Computed values

Crystal & Space group & Case & Theory & Remark & Result \\
\hline
MgS2 & Pa-3 & +2% biaxial strain in the (001) plane, other dimensions held & DFT-r2SCAN & - & energy relative to the unstrained cell 7.010 meV/atom; mean in-plane stress, positive in tension 2.925 GPa \\
TiSi$_2$C$_3$ & No. 186 & under uniaxial strain of +3% in the [0001] direction, other dimensions fixed & PET-MAD-S 1.6 (machine-learned potential) & - & energy relative to the unstrained cell 12.59 meV/atom; uniaxial stress, positive in tension 11.87 GPa \\
Ir$_2$InB & No. 63 & uniaxially strained by -0.5% along [010] & DFT-PBEsol & - & energy relative to the unstrained cell 0.283 meV/atom; uniaxial stress, positive in tension -1.300 GPa \\
Sn3PtS6Se2 & P3m1 & +2.4% uniaxial strain along [11-20] & r2SCAN+D3(BJ) & - & energy relative to the unstrained cell 4.924 meV/atom; uniaxial stress, positive in tension 2.839 GPa \\
Zr$_3$Ir$_2$Cu & No. 65 & uniaxially strained by -1.5% along [001] & DFT-r2SCAN & doubtful & energy relative to the unstrained cell 2.060 meV/atom \\
Sr5Se4Te & Immm & +3.6% uniaxial strain along [001] & DFT-r2SCAN & - & energy relative to the unstrained cell 7.767 meV/atom; uniaxial stress, positive in tension 2.138 GPa \\
AlB$_4$N$_5$ & No. 119 & uniaxially strained by +2% along [110] & DFT-PBEsol & - & energy relative to the unstrained cell 4.166 meV/atom; uniaxial stress, positive in tension 10.35 GPa \\
CsHgTlCl6 & P312 & +2% uniaxial strain along [11-20] & PET-MAD-S 1.6 (machine-learned potential) & - & energy relative to the unstrained cell 0.425 meV/atom; uniaxial stress, positive in tension 0.198 GPa \\
Ag4Cl3Br & I-42m & +1.5% uniaxial strain along [001] & MACE-MPA-0 (machine-learned potential) & - & energy relative to the unstrained cell 0.070 meV/atom; uniaxial stress, positive in tension 0.054 GPa \\
MgPbSn$_2$Se$_4$ & No. 10 & shear strain of +1.8% between the [100] and [010] directions & SG4 & - & energy relative to the unstrained cell 0.713 meV/atom; shear stress 0.503 GPa \\
I & No. 13 & +2% biaxial strain parallel to (001), zero out-of-plane strain & rVV10 & - & energy relative to the unstrained cell 2.757 meV/atom; mean in-plane stress, positive in tension 0.489 GPa \\
ZrTiTa$_{12}$W$_2$ & No. 202 & uniaxially strained by +2% along [110] & CHGNet 0.3.0 (machine-learned potential) & - & energy relative to the unstrained cell 1.736 meV/atom; uniaxial stress, positive in tension 1.509 GPa \\
PbZn$_7$O$_8$ & No. 156 & +4.5% biaxial strain parallel to (0001), zero out-of-plane strain & PET-OMAD-S (machine-learned potential) & - & energy relative to the unstrained cell 39.78 meV/atom; mean in-plane stress, positive in tension 10.08 GPa \\
MnIn$_2$SnO$_6$ & No. 146 & +1.5% (10$\bar{1}$0) biaxial strain & PET-OMat-S (machine-learned potential) & - & energy relative to the unstrained cell 3.659 meV/atom; mean in-plane stress, positive in tension 3.022 GPa \\
La$_8$Cu$_2$Ag & No. 12 & -2.4% biaxial strain parallel to (010), zero out-of-plane strain & PET-OMat-S (machine-learned potential) & - & energy relative to the unstrained cell 8.931 meV/atom; mean in-plane stress, positive in tension -2.011 GPa \\
Sn$_5$Ge$_{10}$Pb & No. 156 & -1% (0001) biaxial strain & DFT-r2SCAN & doubtful & energy relative to the unstrained cell 2.377 meV/atom \\
Sr$_2$OPo & No. 129 & shear strain of +4.5% between the [001] and [110] directions & DFT-PBEsol & - & energy relative to the unstrained cell 2.513 meV/atom; shear stress 0.658 GPa \\
ZrPtGa & P63/mmc & +1.5% uniaxial strain along [11-20] & DFT-HSE06 & doubtful & energy relative to the unstrained cell 2.830 meV/atom \\
TiPdAl & No. 194 & +2% biaxial strain parallel to (0001), zero out-of-plane strain & PET-OMAD-S (machine-learned potential) & - & energy relative to the unstrained cell 13.01 meV/atom; mean in-plane stress, positive in tension 6.638 GPa \\
Ta$_{12}$RhAuSb$_2$ & No. 25 & +1.6% biaxial strain parallel to (001), zero out-of-plane strain & SevenNet-l3i5 (machine-learned potential) & - & energy relative to the unstrained cell 12.42 meV/atom; mean in-plane stress, positive in tension 6.601 GPa \\
ordered Hg$_{0.5}$Zn$_{0.5}$S & No. 33 & +2% biaxial strain parallel to (001), zero out-of-plane strain & DFT-PBEsol & - & energy relative to the unstrained cell 8.254 meV/atom; mean in-plane stress, positive in tension 2.885 GPa \\